Calculated properties

rutile TiO2 in P42/mnm, Ga on Ti's site, in the growth that favours it most / r2SCAN with HSE06 band edges / E_form at the VBM (q = +1): 1.88 eV / E_form at the VBM (q = 0): 1.95 eV / E_form at the VBM (q = -1): 2.08 eV
Sr2YTaO6 in P21/c, N on O's site, site 4e at 0.35 0.23 0.04, in the growth that favours it most / r2SCAN with HSE06 band edges (remark: further charges may be stable) / E_form at the VBM (q = +3): -2.71 eV / E_form at the VBM (q = +2): -1.60 eV / E_form at the VBM (q = 0): 2.09 eV / E_form at the VBM (q = -1): 4.30 eV
triclinic niobium trisulfide, hydrogen in an interstitial position, under the most favorable growth conditions for the defect / r2SCAN+rVV10 with HSE06 band edges (remark: further charges may be stable) / E_form at the VBM (q = +1): 0.92 eV / E_form at the VBM (q = 0): 1.55 eV / E_form at the VBM (q = -1): 2.01 eV
rhombohedral GeSb2Te4 (GST124) in R3m, tin-for-antimony substitution, Wyckoff position 3a at (0, 0, 0.57), chemical potentials most favourable to the defect / r2SCAN+rVV10 with HSE06 band edges / E_form at the VBM (q = 0): -0.09 eV / E_form at the VBM (q = -1): -0.09 eV
monoclinic SrBiO3, chlorine-for-oxygen substitution, 4e site (0.34, 0.04, 0.24), in equilibrium with the decomposition products of the host / r2SCAN with HSE06 band edges (remark: further charges may be stable) / E_form at the VBM (q = +1): 1.92 eV / E_form at the VBM (q = -1): 3.70 eV
tetragonal ordered MgTe0.5Se0.5 in I-42d, fluorine-for-selenium substitution, under the most favorable growth conditions for the defect / r2SCAN+rVV10 with HSE06 band edges / E_form at the VBM (q = +1): -0.46 eV / E_form at the VBM (q = 0): 1.84 eV / E_form at the VBM (q = -1): 4.47 eV
orthorhombic Si2ON2 (disilicon dinitride oxide) in Cmc2_1, gallium-for-silicon substitution, under the most favorable growth conditions for the defect / r2SCAN with HSE06 band edges (remark: further charges may be stable) / E_form at the VBM (q = 0): 2.81 eV / E_form at the VBM (q = -1): 4.23 eV
wurtzite zinc selenide, oxygen-for-selenium substitution, under the most favorable growth conditions for the defect / r2SCAN with HSE06 band edges / E_form at the VBM (q = 0): 1.02 eV / E_form at the VBM (q = -1): 3.79 eV
trigonal Bi1 O6 Sb1 Sn1 in P-31c, tin on the bismuth site, under the most favorable growth conditions for the defect / r2SCAN with HSE06 band edges (remark: further charges may be stable) / E_form at the VBM (q = 0): 1.95 eV / E_form at the VBM (q = -1): 3.88 eV
triclinic Ag2 As1 O6 V1 in P-1, vacancy on the arsenic sublattice, under the most favorable growth conditions for the defect / r2SCAN with HSE06 band edges / E_form at the VBM (q = 0): 5.92 eV / E_form at the VBM (q = -2): 8.52 eV / E_form at the VBM (q = -4): 12.12 eV
FeSi-type ruthenium monosilicide in P2_13, phosphorus-for-silicon substitution, under the most favorable growth conditions for the defect / r2SCAN with HSE06 band edges (remark: further charges may be stable) / E_form at the VBM (q = +1): 0.13 eV
Al2Se3 in Cc, interstitial Al, in the growth that favours it most / r2SCAN with HSE06 band edges (remark: further charges may be stable) / E_form at the VBM (q = +3): -2.02 eV / E_form at the VBM (q = +2): -0.32 eV / E_form at the VBM (q = +1): 0.53 eV / E_form at the VBM (q = 0): 2.92 eV / E_form at the VBM (q = -1): 5.25 eV / E_form at the VBM (q = -2): 8.41 eV
monoclinic Al1 Ca3 N3 in P2_1/c, iron-for-aluminum substitution, under the most favorable growth conditions for the defect / r2SCAN with HSE06 band edges (remark: further charges may be stable) / E_form at the VBM (q = -3): 10.89 eV
ilmenite-type lithium niobate in R-3, interstitial oxygen, under the most favorable growth conditions for the defect / r2SCAN with HSE06 band edges / E_form at the VBM (q = -2): 9.20 eV
monoclinic Al1 Ge1 S3 Tl1 in P2_1/m, vacancy on the sulfur sublattice, 2e site at (0.64, 0.25, 0.4), most favorable growth conditions for the defect / r2SCAN with HSE06 band edges (remark: further charges may be stable) / E_form at the VBM (q = +2): 1.25 eV / E_form at the VBM (q = +1): 1.21 eV / E_form at the VBM (q = 0): 1.62 eV
orthorhombic O4 Sr2 Zr1 in Pbam, nitrogen-for-oxygen substitution, at (0.21, 0.05, 0), Wyckoff 4g, synthesis conditions most conducive to this defect / r2SCAN with HSE06 band edges (remark: further charges may be stable) / E_form at the VBM (q = +3): -2.25 eV / E_form at the VBM (q = +2): -1.26 eV / E_form at the VBM (q = +1): 0.30 eV / E_form at the VBM (q = 0): 1.72 eV / E_form at the VBM (q = -1): 3.73 eV
BeSnP2 in I-42d, Pr on Sn's site, in the growth that favours it most / r2SCAN with HSE06 band edges (remark: further charges may be stable) / E_form at the VBM (q = 0): 2.93 eV / E_form at the VBM (q = -1): 3.23 eV
pseudowollastonite-type barium germanate, chlorine-for-oxygen substitution, Wyckoff site 8f, x = 0.22, y = 0.41, z = 0.39, optimal growth conditions for forming this defect / r2SCAN with HSE06 band edges / E_form at the VBM (q = +1): -1.32 eV / E_form at the VBM (q = 0): 2.13 eV / E_form at the VBM (q = -1): 5.03 eV
pyrite-type MgSe2 in Pa-3, O on Se's site, in the growth that favours it most / r2SCAN with HSE06 band edges / E_form at the VBM (q = 0): 2.42 eV / E_form at the VBM (q = -1): 3.56 eV / E_form at the VBM (q = -2): 5.02 eV
monoclinic O5 Pd1 Se2 in C2/c, carbon-for-oxygen substitution, Wyckoff site 8f, x = 0.13, y = 0.23, z = 0.51, chemical potentials fixed by the decomposition phases / r2SCAN+rVV10 with HSE06 band edges (remark: further charges may be stable) / E_form at the VBM (q = 0): 4.30 eV / E_form at the VBM (q = -2): 10.73 eV
antifluorite beryllium carbide, magnesium-for-beryllium substitution, under the most favorable growth conditions for the defect / r2SCAN with HSE06 band edges / E_form at the VBM (q = 0): 2.45 eV
tetragonal Al2 Ca1 Te4 in P4/nbm, interstitial aluminum, under the most favorable growth conditions for the defect / r2SCAN+rVV10 with HSE06 band edges (remark: further charges may be stable) / E_form at the VBM (q = +3): 0.30 eV / E_form at the VBM (q = +2): 0.15 eV / E_form at the VBM (q = +1): 0.43 eV / E_form at the VBM (q = 0): 2.39 eV
Sr2LaGaO5 in Fmmm, interstitial H, in the growth that favours it most / r2SCAN with HSE06 band edges / E_form at the VBM (q = +1): -1.84 eV / E_form at the VBM (q = -1): 4.86 eV
trigonal Ge3 Se2 Te1 in P3m1, arsenic-for-germanium substitution, 1b position, (x, y, z) = (1/3, 2/3, 0.32), growth chemical potentials giving the defect its lowest E_form / r2SCAN+rVV10 with HSE06 band edges (remark: further charges may be stable) / E_form at the VBM (q = +1): 0.23 eV / E_form at the VBM (q = -1): 1.52 eV
monoclinic Ca2 S5 Sb2 in P2_1/c, tin-for-antimony substitution, 4e site at (0.12, 0.74, 0.57), most favorable growth conditions for the defect / r2SCAN+rVV10 with HSE06 band edges / E_form at the VBM (q = +1): 0.54 eV / E_form at the VBM (q = 0): 0.73 eV / E_form at the VBM (q = -1): 1.41 eV
triclinic SmBO3 (samarium borate) in P-1, germanium-for-boron substitution, 2i site, fractional coordinates 0.02, 0.79, 0.24, growth regime where this defect forms most readily / r2SCAN with HSE06 band edges (remark: further charges may be stable) / E_form at the VBM (q = +1): -1.90 eV / E_form at the VBM (q = 0): 1.73 eV / E_form at the VBM (q = -1): 4.69 eV
orthorhombic Bi1 In1 S3 in Pnma, tin-for-bismuth substitution, under the most favorable growth conditions for the defect / r2SCAN+rVV10 with HSE06 band edges (remark: further charges may be stable) / E_form at the VBM (q = +3): -0.28 eV / E_form at the VBM (q = +2): -0.40 eV / E_form at the VBM (q = +1): -0.47 eV / E_form at the VBM (q = 0): 0.71 eV / E_form at the VBM (q = -1): 1.73 eV
trigonal As2 Sr1 Zn2 in P-3m1, iron-for-zinc substitution, under the most favorable growth conditions for the defect / r2SCAN with HSE06 band edges / E_form at the VBM (q = +1): 0.31 eV / E_form at the VBM (q = 0): 0.48 eV / E_form at the VBM (q = -1): 1.33 eV / E_form at the VBM (q = -2): 3.12 eV
tetragonal LiAlTe2 (lithium aluminum telluride) in I-42d, tellurium on the aluminum site, under the most favorable growth conditions for the defect / r2SCAN+rVV10 with HSE06 band edges / E_form at the VBM (q = +3): 0.53 eV / E_form at the VBM (q = +2): 0.86 eV / E_form at the VBM (q = +1): 0.60 eV / E_form at the VBM (q = 0): 1.61 eV / E_form at the VBM (q = -1): 3.12 eV / E_form at the VBM (q = -2): 5.55 eV
Lu3AlO6 in Cmc21, interstitial Al, in the growth that favours it most / r2SCAN with HSE06 band edges / E_form at the VBM (q = +3): -6.23 eV / E_form at the VBM (q = +1): 1.93 eV / E_form at the VBM (q = 0): 7.02 eV / E_form at the VBM (q = -1): 12.99 eV
Sr2SmSbO6 in P21/c, F on O's site, site 4e at 0.18 0.03 0.27, in the growth that favours it most / r2SCAN with HSE06 band edges / E_form at the VBM (q = +1): -2.18 eV / E_form at the VBM (q = 0): 2.30 eV / E_form at the VBM (q = -1): 6.17 eV
Ba2YGaTe5 in Cmc21, Ba on Y's site, in the growth that favours it most / r2SCAN+rVV10 with HSE06 band edges (remark: further charges may be stable) / E_form at the VBM (q = +1): 2.03 eV / E_form at the VBM (q = 0): 1.48 eV / E_form at the VBM (q = -1): 1.61 eV